Computed values

Calculations on BaNi2Zn3 (Cmcm) with r²SCAN yield a PDOS(E_F) of barium 5d orbitals per eV per atom of Ba of 0.93, a PDOS(E_F) of nickel 3d orbitals per eV per atom of Ni of 0.45 and a PDOS(E_F) of zinc 3d orbitals per eV per atom of Zn of 0.013. With r²SCAN, we obtain for Ba3Sr5Si16 (Pm) a mean nearest-neighbour (NN) distance of barium for a coordination number of 9 of 3.416 angstrom and a mean nearest-neighbour (NN) distance of strontium for a coordination number of 9 of 3.397 angstrom. With r²SCAN, we obtain for Nb3Mo (Immm, #71) (remark: without LO-TO splitting) a highest-frequency Γ mode without LO–TO splitting of 235 cm-1. Calculations on K2IF (P4/nmm, #129) with r2SCAN+rVV10 yield a 3p orbital population per K atom (occupied states) of 6.0, a band center ε_3p − E_VBM of occupied K states of -11.46 eV, a 5p orbital population per I atom (occupied states) of 5.7, a band center ε_5p − E_VBM of occupied I states of -0.40 eV, a 2p orbital population per F atom (occupied states) of 5.9 and a band center ε_2p − E_VBM of occupied F states of -1.54 eV.